Calculated properties

Task: estimate the r2SCAN+D4 result for MoO<sub>2</sub>Cl<sub>2</sub>·H<sub>2</sub>O (Pmn2<sub>1</sub>).
Answer: calculated energy gap 2.68 eV

When GeS (Pnma) is measured, the formation enthalpy is -69 kJ/mol (orthorhombic).
Task: estimate the rev-vdW-DF2 result for α-GeS.
Answer: enthalpy of formation -0.40 eV/atom